r2SCAN run on CoPdSn4 (space group R-3m) finished: energy above the convex hull = 25 meV per atom, energy of cohesion = 3.79 eV/atom, DOS at the Fermi level = 0.33 per eV per atom, band-structure Sommerfeld coefficient γ_band = 4.74 mJ/(mol K²), theoretical density = 8.47 g cm⁻³, formation energy with SOC = -0.141 eV/atom
r2SCAN run on rubidium tungstate (Rb2WO4) (space group C2/m) finished: heat capacity C_v at 50 K = 62.3 J/(mol K), heat capacity C_v at 100 K = 95.9 J/(mol K), heat capacity C_v at 200 K = 126.0 J/(mol K), heat capacity C_v at 298 K = 141.4 J/(mol K), heat capacity C_v at 600 K = 162.4 J/(mol K), heat capacity C_v at 1000 K = 169.4 J/(mol K)
PBEsol+DMFT run on BaMoSe3 (space group P63/mmc) finished: Sommerfeld coefficient γ = 56.30 mJ/(mol K²)
r2SCAN run on Eu2F5 (space group C2/c) finished: energy above the convex hull = 23 meV per atom, energy of cohesion = 5.44 eV/atom, DOS at the Fermi level = 1.51 per eV per atom, band-structure Sommerfeld coefficient γ_band = 24.99 mJ/(mol K²), theoretical density = 6.54 g cm⁻³
r2SCAN run on Ca2InVO6 (space group P21/c) finished: heat capacity C_v at 50 K = 26 J/(mol K), heat capacity C_v at 100 K = 82 J/(mol K), heat capacity C_v at 200 K = 160 J/(mol K), heat capacity C_v at 298 K = 198 J/(mol K), heat capacity C_v at 600 K = 234 J/(mol K), heat capacity C_v at 1000 K = 244 J/(mol K)
r2SCAN run on Ba2Pd3As3 (space group Immm) finished: energy above the convex hull = 0.0 meV per atom, energy of cohesion = 4.06 eV/atom, DOS at the Fermi level = 0.33 per eV per atom, band-structure Sommerfeld coefficient γ_band = 6.24 mJ/(mol K²), theoretical density = 7.45 g cm⁻³
PBEsol+DMFT run on TiFe3CoAu (space group R3m) finished: Sommerfeld coefficient γ = 131.70 mJ/(mol K²)
r2SCAN run on Zr2S3 (space group R-3) finished: energy above the convex hull = 46 meV per atom, energy of cohesion = 5.87 eV/atom, DOS at the Fermi level = 0.40 per eV per atom, band-structure Sommerfeld coefficient γ_band = 4.65 mJ/(mol K²), theoretical density = 4.39 g cm⁻³ [expt.: Zr2S3 (phase not stated): density = 4.29 g/cm³]
r2SCAN run on TiFeAs (space group P-62m) finished: entropy of lattice vibrations at 50 K = 4.5 J/(mol K), entropy of lattice vibrations at 100 K = 21.0 J/(mol K), entropy of lattice vibrations at 200 K = 56.1 J/(mol K), entropy of lattice vibrations at 298 K = 81.9 J/(mol K), entropy of lattice vibrations at 600 K = 131.7 J/(mol K), entropy of lattice vibrations at 1000 K = 169.5 J/(mol K)
r²SCAN+U run on CaLaFeTiO6 (space group Pc) finished: entropy of lattice vibrations at 50 K = 11 J/(mol K), entropy of lattice vibrations at 100 K = 46 J/(mol K), entropy of lattice vibrations at 200 K = 130 J/(mol K), entropy of lattice vibrations at 298 K = 202 J/(mol K), entropy of lattice vibrations at 600 K = 356 J/(mol K), entropy of lattice vibrations at 1000 K = 478 J/(mol K)
r²SCAN+rVV10 run on amorphous C90Si10 at 3.299 g/cm³ (remark: a learned potential made the glass; the glass is under strong stress) finished: vibrational entropy at 300 K = 0.564 k_B per atom, zero-point energy (ZPE) = 159 meV per atom
r2SCAN run on Ba8Sr6Ir (space group R-3) finished: energy above the convex hull = 2 meV per atom, energy of cohesion = 2.37 eV/atom, DOS at the Fermi level = 0.87 per eV per atom, band-structure Sommerfeld coefficient γ_band = 30.6 mJ/(mol K²), theoretical density = 3.40 g cm⁻³, formation energy with SOC = -0.080 eV/atom
r2SCAN run on Cu5Ge2Se7 (space group C2) finished: energy above the convex hull = 0.0 meV per atom, energy of cohesion = 3.52 eV/atom, DOS at the Fermi level = 0.36 per eV per atom, band-structure Sommerfeld coefficient γ_band = 11.9 mJ/(mol K²), theoretical density = 5.67 g cm⁻³
r2SCAN run on Nb2CuC MAX phase finished: energy above the convex hull = 200 meV per atom, energy of cohesion = 6.34 eV/atom, DOS at the Fermi level = 0.64 per eV per atom, band-structure Sommerfeld coefficient γ_band = 6.08 mJ/(mol K²), theoretical density = 7.77 g cm⁻³
r²SCAN, harmonic, at constant volume run on NaPd3Hg5 (space group P6/mmm), element: Na finished: isochoric heat capacity at 298 K from r2SCAN harmonic lattice dynamics = 220.5 J/(mol K)
r2SCAN run on Y5Ir4Ge10 (space group P4/mbm) finished: energy above the convex hull = 4 meV per atom, energy of cohesion = 5.47 eV/atom, DOS at the Fermi level = 0.35 per eV per atom, band-structure Sommerfeld coefficient γ_band = 15.4 mJ/(mol K²), theoretical density = 8.86 g cm⁻³, formation energy with SOC = -0.837 eV/atom